Simulation summary

r²SCAN gives Ti₆IrCu in I4/mmm a width of the photon-energy range with hyperbolic dispersion of 0.00 eV and an average interband ε₂ between 800 and 2500 nm of 52.
AM05 predicts that Mo₂SiP in Pmc2₁ ((1,1) superlattice) (remark: doubtful: it includes the strain energy of another functional's geometry) has a ΔE_f of -0.51 eV per atom.
r²SCAN predicts that the LaRhNiSnAs(100) surface in P4/nmm (6.4 Å thick film) has a density of states within about 0.2 eV of the Fermi energy of 0.854 states/eV per atom.
r²SCAN + spin-orbit coupling gives ordered W₀.₂₅Mo₀.₇₅Se₂ in P-6m2 (remark: The undoped crystal's own electrons and holes change the coefficient by 10 μV/K or more up to 10¹⁸ per cm³ at 900 K, and the second set's often at heavier doping and lower temperature too. Those values hang on the gap, and on giving electrons and holes the same relaxation time. r2SCAN usually makes a gap too narrow) a σ_a/τ (undoped, 600 K) of 0.00097 ×10¹⁸ per Ω m s and a σ_a/τ (undoped, 900 K) of 0.040 ×10¹⁸ per Ω m s.
PBEsol predicts that ScZr2In in I4/mmm (wavelength: 555, thickness: 200) has a color coordinate b* of 0.0, a chroma in the L*a*b* color space of 4, a solar absorptivity of a planar surface of 39 %, a daylight transmittance at a film thickness of 200 nm of 0.00 %, a width of the photon-energy interval showing hyperbolic behaviour of 0.00 eV and a reflectance contrast between polarisations at 555 nm of 12 points.
HSE06 + spin-orbit coupling predicts that electrons in Ba3CaPdO6 in R-3c (remark: The electrons are so heavy that they may hop rather than move in bands, which the calculation assumes) has a Seebeck coefficient S at T = 600 K and doping concentration 1e+18 cm⁻³ of -812 μV/K, a Seebeck coefficient S at T = 600 K and doping concentration 1e+19 cm⁻³ of -613 μV/K, a Seebeck coefficient S at T = 600 K and doping concentration 1e+20 cm⁻³ of -415 μV/K and a Seebeck coefficient S at T = 600 K and doping concentration 1e+21 cm⁻³ of -216 μV/K.
r²SCAN with HSE06 band edges gives interstitial H in AlF3 in P4/nmm (in the growth that favours it most) a defect formation energy with E_F halfway between the VBM and CBM of 2.07 eV.
r²SCAN + spin-orbit coupling predicts that Hf₂TiPt₄Sb₄ in I-42m (remark: The undoped crystal's own electrons and holes change the coefficient by 10 μV/K or more up to 10¹⁸ per cm³ at 900 K, and the second set's often at heavier doping and lower temperature too. Those values hang on the gap, and on giving electrons and holes the same relaxation time. HSE06 gives these bands a gap of 1.19 eV) has an intrinsic conductivity per unit relaxation time (σ/τ) at T = 600 K of 0.00076 ×10¹⁸ per Ω m s and an intrinsic conductivity per unit relaxation time (σ/τ) at T = 900 K of 0.030 ×10¹⁸ per Ω m s.
r²SCAN gives HfCo₄Sn in F-43m a zz component of the Hf electric-field-gradient tensor in its principal axis system of 0.00 ×10²¹ V/m², a zz component of the Co electric-field-gradient tensor in its principal axis system of -6.11 ×10²¹ V/m², a η of the EFG at Co of 0.00, a modulus of the cobalt nuclear quadrupole coupling e²Qq/h of 62.1 MHz, a highest-frequency Co NQR line of 13.3 MHz and a zz component of the Sn electric-field-gradient tensor in its principal axis system of 0.00 ×10²¹ V/m².
r²SCAN predicts that LaAu₄Al₈Si in P4mm has a color coordinate L* of 72, an a* value of 1, a CIELAB b* of -5 and a chroma (C*_ab) of 5.
HSE06 + spin-orbit coupling gives electrons in CuScHfSe4 in Imma a maximum power factor per unit relaxation time (PF/τ) for Seebeck magnitudes ≥ 100 μV/K at 300 K of 2.0 ×10¹⁰ W/(m K² s), a maximum power factor per unit relaxation time (PF/τ) for Seebeck magnitudes ≥ 100 μV/K at 600 K of 5.6 ×10¹⁰ W/(m K² s) and a maximum power factor per unit relaxation time (PF/τ) for Seebeck magnitudes ≥ 100 μV/K at 900 K of 26 ×10¹⁰ W/(m K² s).
r²SCAN predicts that YFe6Ge6 in Immm has a net magnetic moment μ of 0.00 μ_B/atom.
r²SCAN predicts that BaRu2Ge2 in I4/mmm has a Bader partial charge averaged over Ba sites of 1.31 e, a Bader partial charge averaged over Ru sites of -0.48 e and a Bader partial charge averaged over Ge sites of -0.18 e.
r²SCAN gives HfRhZnAl in F-43m a shear modulus G of 39.0 GPa, a Young's modulus of 108 GPa, a ν of 0.39, a crystal density of 9.97 g cm⁻³, a bulk modulus B of 162 GPa and an A^U of 4.0.
r²SCAN + spin-orbit coupling predicts that p-type carriers in Ag₂HgSnSe₂S₂ in C2 (remark: The undoped crystal's own electrons and holes change the coefficient by 10 μV/K or more up to 10¹⁸ per cm³ at 300 K, up to 10¹⁹ at 600 K and up to 10²⁰ at 900 K, and the second set's often at heavier doping and lower temperature too. Those values, of which some even have their sign reversed, hang on the gap, and on giving electrons and holes the same relaxation time. r2SCAN usually makes a gap too narrow. HSE06 gives these bands a gap of 0.74 eV) has a maximum S²σ/τ at 300 K of 15 ×10¹⁰ W/(m K² s), a maximum S²σ/τ at 600 K of 43 ×10¹⁰ W/(m K² s) and a maximum S²σ/τ at 900 K of 64 ×10¹⁰ W/(m K² s).
HSE06 + spin-orbit coupling predicts that p-type carriers in Hf₂TiO₆ in P4₂/mnm has a Seebeck coefficient S at T = 300 K and doping concentration 1e+18 cm⁻³ of 580 μV/K, a Seebeck coefficient S at T = 300 K and doping concentration 1e+19 cm⁻³ of 382 μV/K, a Seebeck coefficient S at T = 300 K and doping concentration 1e+20 cm⁻³ of 194 μV/K and a Seebeck coefficient S at T = 300 K and doping concentration 1e+21 cm⁻³ of 54 μV/K.